When chalcopyrite magnesium silicon arsenide in I-42d is calculated with GGA-PBE, the volume of the conventional unit cell (16 atoms) is 385.7 Å³. When AgGaSeTe in P3m1 is calculated with GGA-PBEsol, the volume of the conventional unit cell (Z = 1) is 87.66 Å³. We ran r²SCAN on Sc2AgGa in P4/mmm and found that its volume of the conventional unit cell is 77.31 Å³ and its number of atoms in the cell is 4. When tetragonal LaAlGe (lanthanum aluminum germanide) in I4_1md is calculated with r²SCAN, the volume of the conventional unit cell (12 atoms) is 283.2 Å³. When orthorhombic RbDy2CuSe4 in Cmcm is calculated with r²SCAN, the volume of the conventional unit cell is 838.7 Å³ and the number of atoms in the cell is 32. We ran PET-OMat-S+D3(BJ) (machine-learned potential) on tetragonal Sc5AlN6 in P4/mmm and found that its volume of the conventional unit cell (Z = 1) is 129.8 Å³. We ran HSE06+D3(BJ) on monoclinic Ga2Te4S in C2/m and found that its volume of the conventional unit cell (14 atoms) is 382.5 Å³ and its volume per atom is 27.32 Å³. When trigonal TaNb3Ti2C3 in P3m1 is calculated with r²SCAN, the volume of the conventional unit cell (9 atoms) is 123.3 Å³. We ran rVV10 on trigonal ZrSn2Te6 in P-31m and found that its volume of the conventional unit cell (9 atoms) is 298.0 Å³. We ran r²SCAN on tetragonal LiMg3In2 in P4/mmm and found that its volume of the conventional unit cell (6 atoms) is 130.9 Å³ and its volume per atom is 21.82 Å³. We ran rigid-ion Morse (force field) on triclinic TiSn2GeO8 in P-1 and found that its volume of the conventional unit cell (12 atoms) is 130.8 Å³. When ThNiSn in F-43m is calculated with r²SCAN, the volume of the conventional unit cell (Z = 4) is 282.5 Å³.